When Tutton salt K2Mg(SeO4)2·6H2O is calculated with r2SCAN meta-GGA, the elastic stiffness constant C11 is 35.8 GPa, the elastic stiffness constant C12 is 18.2 GPa, the elastic stiffness constant C13 is 21.1 GPa, the elastic stiffness constant C22 is 39.1 GPa, the elastic stiffness constant C23 is 14.7 GPa and the elastic stiffness constant C33 is 48.4 GPa.

We ran r2SCAN meta-GGA on orthorhombic intermetallic CaNi4Ir [Cmmm, #65] and found that its elastic stiffness constant C44 is 79.8 GPa, its elastic stiffness constant C55 is 74.2 GPa and its elastic stiffness constant C66 is 75.5 GPa.

When hexagonal strontium magnesium fluoride (Sr4Mg3F14) [P-62m, #189] is calculated with r2SCAN meta-GGA, the elastic stiffness constant C11 is 122 GPa, the elastic stiffness constant C12 is 51.5 GPa, the elastic stiffness constant C13 is 60.2 GPa, the elastic stiffness constant C33 is 128 GPa and the elastic stiffness constant C44 is 42.5 GPa.

When monoclinic magnesium iridium silicide (Mg2Ir2Si3) [C2/m, #12] is calculated with r2SCAN meta-GGA, the elastic stiffness constant C44 is 94.7 GPa, the elastic stiffness constant C55 is 86.1 GPa, the elastic stiffness constant C66 is 56.7 GPa, the elastic stiffness constant C15 is 18.8 GPa, the elastic stiffness constant C25 is -4.1 GPa and the elastic stiffness constant C35 is 53.5 GPa.

We ran r2SCAN meta-GGA on monoclinic intermetallic Mo2Rh3Pt3 [Pm, #6] and found that its elastic stiffness constant C46 is 0.9 GPa.

We ran r2SCAN meta-GGA on monoclinic ruthenium bismuth arsenide (RuBiAs) [P21/c, #14] and found that its elastic stiffness constant C44 is 40.5 GPa, its elastic stiffness constant C55 is 40.9 GPa, its elastic stiffness constant C66 is 54.2 GPa, its elastic stiffness constant C15 is 11.0 GPa, its elastic stiffness constant C25 is -28.4 GPa and its elastic stiffness constant C35 is 1.1 GPa.

When cubic calcium ruthenium germanide (Ca3Ru4Ge4) [I-43m, #217] is calculated with r2SCAN meta-GGA, the elastic stiffness constant C11 is 190 GPa, the elastic stiffness constant C12 is 80.7 GPa and the elastic stiffness constant C44 is 41.8 GPa.

When Ga2TeSe2 [Cc] is calculated with r2SCAN+rVV10, the elastic stiffness constant C11 is 59.7 GPa, the elastic stiffness constant C12 is 16.7 GPa, the elastic stiffness constant C13 is 14.0 GPa, the elastic stiffness constant C22 is 46.6 GPa, the elastic stiffness constant C23 is 20.3 GPa and the elastic stiffness constant C33 is 88.7 GPa.